Simulation summary

Task: estimate the DFT (r2SCAN) result for the (010) Ir1 Mg1 P1 surface (space group P21/c) (terminated by Ir1 Mg1 P1 over Ir1 Mg1 P1).
Answer: displacement of surface iridium atoms away from the middle of the slab -0.25 Å, displacement of surface phosphorus atoms away from the middle of the slab 0.12 Å and displacement of surface magnesium atoms away from the middle of the slab -0.10 Å

Q: What does r²SCAN+U give for Co1 O10 P2 V2 (space group P21/c) (600 K)?
A: The lattice thermal conductivity (κl) along [100] is 2.9 W/(m·K), the b-axis lattice thermal conductivity is 2.7 W/(m·K) and the κph ∥ c is 2.2 W/(m·K).

Task: estimate the DFT (r2SCAN) result for Co2 Ir1 V1 (space group P4/mmm).
Answer: calculated band gap including spin-orbit coupling 0.00 eV

Q: What does DFT (r2SCAN) give for a V(Mg)^0 center (site 2 of 2) in Al1 Bi1 Mg2 O6 (space group R3) (40-atom supercell, elemental reference states)?
A: The ΔEf is 9.4 eV.